First-principles data

Formula, Symmetry, Method, Result
Sr2Zn3Ga5, P-4m2, r2SCAN, energy above the convex hull 25 meV/atom; crystal binding energy relative to isolated atoms 2.63 eV/atom; DOS at the Fermi level 0.35 per eV per atom; bare Sommerfeld coefficient 8.3 mJ/(mol K²); D_calc 5.87 g/cc
Li₂GaAlSe₄, I4̄, r2SCAN, Cv (T = 50 K) 53.6 J/(mol K); Cv (T = 100 K) 104.8 J/(mol K); Cv (T = 200 K) 160.0 J/(mol K); Cv (T = 298 K) 179.2 J/(mol K); Cv (T = 600 K) 194.4 J/(mol K); Cv (T = 1000 K) 197.6 J/(mol K)